crystal  space group  functional  remark  result
Al6GaP4As3  R3m  DFT-PBEsol  -  cell volume (hexagonal axes) 899.7 Å³; number of atoms in the cell 42; volume per atom 21.42 Å³
monoclinic Be$_3$Al$_6$GeSi$_2$N$_{12}$  Pc, no. 7  DFT-r2SCAN  -  unit cell volume (Z = 2) 456.5 Å³
tetragonal ordered Ge$_{0.1}$Si$_{0.9}$  I-4m2, no. 119  GFN1-xTB (tight binding)  -  volume of the unit cell (20 atoms) 443.8 Å³
rhombohedral strontium titanate  R-3c, no. 167  rigid-ion Morse (force field)  doubtful  volume of the conventional unit cell (hexagonal axes) 362.1 Å³; number of formula units Z 6
monoclinic ZnCdHg$_3$STe$_4$  Cm, no. 8  Stillinger-Weber (force field)  -  volume of the unit cell 1222 Å³; number of formula units Z 4; volume per atom 30.56 Å³
tetragonal CsLiZnF$_4$  P4/mmm, no. 123  r2SCAN+rVV10  -  cell volume 110.3 Å³; number of formula units Z 1
orthorhombic cuprous oxide  Cmcm, no. 63  vdW-DF3-opt2  -  volume of the conventional unit cell (12 atoms) 156.4 Å³; volume per atom 13.04 Å³
tetragonal niobium phosphide  I4$_1$md, no. 109  MS2  -  unit cell volume 126.5 Å³; number of formula units Z 4